Crystal	Space group	System	Method	Result
Co2Fe0.25V0.75Al	Fm-3m	random alloy	DFT (r2SCAN)	average cobalt–iron nearest-neighbour (NN) separation 2.48 Å; average cobalt–vanadium nearest-neighbour (NN) separation 2.47 Å
Ca₂Ni₀.₇₅Co₀.₂₅WO₆	P2₁/c	configurationally random alloy	r2SCAN+U	average nickel–oxygen nearest-neighbour (NN) separation 2.07 Å; average cobalt–oxygen nearest-neighbour (NN) separation 2.09 Å
La₀.₅Sr₀.₅Rh₂Ge₂	I4/mmm	configurationally random alloy	DFT (r2SCAN)	average lanthanum–rhodium nearest-neighbour (NN) separation 3.40 Å; average lanthanum–germanium nearest-neighbour (NN) separation 3.27 Å; average strontium–rhodium nearest-neighbour (NN) separation 3.41 Å; average strontium–germanium nearest-neighbour (NN) separation 3.29 Å
Gd₁.₈₃₃Y₁.₁₆₇GaO₆	Cmc2₁	configurationally random alloy	DFT (r2SCAN)	average gadolinium–oxygen nearest-neighbour (NN) separation 2.39 Å; average yttrium–oxygen nearest-neighbour (NN) separation 2.36 Å
Pb₀.₄₈₉Mg₀.₅₁₁Se	Fm3̄m	configurationally random alloy	r2SCAN+rVV10	average lead–selenium nearest-neighbour (NN) separation 3.03 Å; average magnesium–selenium nearest-neighbour (NN) separation 2.82 Å